HSE predicts that a neutral O vacancy (on the site with bonds of Zr 2.13, Hf 2.13, Hf 2.25, Zr 2.26 Å) in HfZrO4 (ordered ferroelectric, charge 0) (remark: this method missed its lab check) has a formation energy (against half a free O2 molecule) of 6.21 eV.

r²SCAN predicts that an interstitial boron atom in Zr0.1818Al0.1818O0.6364 glass (mean of the sampled sites, EF = Ev, relative to elemental B in the α-rhombohedral phase) (remark: the same calculation in HSE06 failed its lab check; a learned potential made the glass) has a formation energy (charge +3) of -7.07 eV, a formation energy (charge +2) of -3.95 eV and a formation energy (charge +1) of -1.07 eV.

r²SCAN predicts that an interstitial chlorine atom in In0.1429Ga0.1429Zn0.1429O0.5714 glass (mean of the individual site values, EF at the valence band top, Δμ = 0 relative to the Cl2 molecule) (remark: the same calculation in HSE06 failed its lab check; a learned potential made the glass) has a formation energy (charge +1) of 0.36 eV, a formation energy (charge 0) of 1.23 eV and a formation energy (charge -1) of 1.62 eV.

r²SCAN predicts that an aluminum-on-hafnium antisite in Al0.25Hf0.125O0.625 glass (site-averaged, EF at VBM, μ from fcc Al and hcp Hf) (remark: the same calculation in HSE06 failed its lab check; a learned potential made the glass) has a formation energy (charge 0) of 4.07 eV and a formation energy (charge -1) of 4.60 eV.